Calculated properties

r²SCAN run on Zr3IrAl3 [Cmcm] finished: mean Bader charge on zirconium atoms = 1.22 e
r2SCAN+U run on Ca2FeAl2Si3O13 [P21/m] finished: mean Bader charge on calcium atoms = 1.65 e, mean Bader charge on iron atoms = 1.97 e, mean Bader charge on aluminum atoms = 2.60 e, mean Bader charge on silicon atoms = 3.32 e, mean Bader charge on oxygen atoms = -1.57 e
r2SCAN+rVV10 run on C32H28N2O6S2 [P-1] finished: mean Bader charge on carbon atoms = 0.24 e, mean Bader charge on hydrogen atoms = 0.05 e, mean Bader charge on oxygen atoms = -1.20 e, mean Bader charge on nitrogen atoms = -1.32 e, mean Bader charge on sulfur atoms = 0.31 e
r²SCAN run on Mg5Pd4Zn4 [I4/m] finished: mean Bader charge on magnesium atoms = 1.54 e, mean Bader charge on palladium atoms = -1.94 e, mean Bader charge on zinc atoms = 0.02 e